Ba₂GaO₅Sc [Imma, No. 74] by DFT (r2SCAN) -> highest polar longitudinal frequency 817 cm-1
F₆FeZr [Immm, No. 71] by r2SCAN+U and HSE06 (remark: has imaginary modes) -> highest polar longitudinal frequency 650 cm-1
InNbO₈Te₂ [Pca2₁, No. 29] by DFT (r2SCAN) -> highest polar longitudinal frequency 922 cm-1
K2S3O6 [Pnma] by DFT (r2SCAN) -> highest polar longitudinal frequency 1271 cm-1